{"compound": "Mo3Co2Cu3", "space_group": "R32", "method": "r²SCAN+rVV10", "remark": "doubtful: a missing or small moment may come from starting with too little spin, or none", "volume of the conventional unit cell (hexagonal axes, 24 atoms) [Å³]": 309.2, "volume per atom [Å³]": 12.88}
{"compound": "GaAlN2", "space_group": "P3m1", "method": "r²SCAN", "volume of the conventional unit cell [Å³]": 43.60, "number of formula units Z": 1}
{"compound": "TiSiC2", "space_group": "P63mc", "method": "SevenNet-0 (machine-learned potential)", "volume of the conventional unit cell [Å³]": 94.09, "number of formula units Z": 2}
{"compound": "SnZnTe2", "space_group": "P4/mmm", "method": "GGA-PBE", "volume of the conventional unit cell (4 atoms) [Å³]": 105.9}
{"compound": "SrGe2Br6", "space_group": "P212121", "method": "r²SCAN+rVV10", "volume of the conventional unit cell [Å³]": 1231, "number of formula units Z": 4}
{"compound": "AuSn2", "space_group": "Pnnm", "method": "PET-OMat-S (machine-learned potential)", "volume of the conventional unit cell (6 atoms) [Å³]": 160.6}
{"compound": "K2MgSnF6", "space_group": "C2/m", "method": "r²SCAN+rVV10", "volume of the conventional unit cell [Å³]": 300.0, "number of formula units Z": 2}
{"compound": "Ba2AlBiO6", "space_group": "Fm-3m", "method": "r²SCAN+rVV10", "volume of the conventional unit cell [Å³]": 534.6, "number of formula units Z": 4, "volume per atom [Å³]": 13.36}
{"compound": "SrMnSbF", "space_group": "P4/nmm", "method": "r²SCAN", "volume of the conventional unit cell (8 atoms) [Å³]": 176.9}
{"compound": "BaSr5Ti4O14", "space_group": "Cmmm", "method": "GGA-PBEsol", "volume of the conventional unit cell [Å³]": 623.5, "number of formula units Z": 2}
{"compound": "TaTiSi3C5", "space_group": "Cm", "method": "r²SCAN", "volume of the conventional unit cell (Z = 2) [Å³]": 232.7}
{"compound": "Si3P4", "space_group": "C2/m", "method": "r²SCAN", "volume of the conventional unit cell (Z = 8) [Å³]": 1316}
{"compound": "La3NbS5", "space_group": "C2/m", "method": "r²SCAN+rVV10", "volume of the conventional unit cell (90 atoms) [Å³]": 2073, "volume per atom [Å³]": 23.03}
{"compound": "ordered Hf0.25Zr0.75VN", "space_group": "I4mm", "method": "MACE-MPA-0 (machine-learned potential)", "volume of the conventional unit cell (24 atoms) [Å³]": 306.7, "volume per atom [Å³]": 12.78}
{"compound": "ytterbium oxybromide (YbOBr)", "space_group": "P4/nmm", "method": "r²SCAN+D3(BJ)", "volume of the conventional unit cell (Z = 2) [Å³]": 117.0}
{"compound": "ordered SrMg0.25Zn0.75Ge", "space_group": "Imm2", "method": "AM05", "volume of the conventional unit cell (24 atoms) [Å³]": 593.1, "volume per atom [Å³]": 24.71}